First-principles data

tetragonal beryllium aluminum selenide (BeAl2Se4) in P-42m; r2SCAN+rVV10; shear elastic modulus 37 GPa; Young modulus 91 GPa
tetragonal strontium gold gallium silicide (SrAu4Ga8Si) in P4mm; DFT-r2SCAN; elastic constant C11 106 GPa; elastic constant C12 67.0 GPa; elastic constant C13 74.3 GPa; elastic constant C33 109 GPa; elastic constant C44 32.3 GPa; elastic constant C66 16.4 GPa
cubic intermetallic W3Co in Pm-3n, in the unit cell of V3Co; DFT-HSE06; DOS within ~0.2 eV of EF 0.479 states/eV per atom; spin polarization near EF -27.50 %; largest local spin magnetic moment μ_spin 1.760 μB
monoclinic NiY4TeSe2 in P2/m; r2SCAN+rVV10; mean Y Bader volume 16.5 Å3; mean Ni Bader volume 30.4 Å3; mean Te Bader volume 37.3 Å3; mean Se Bader volume 32.6 Å3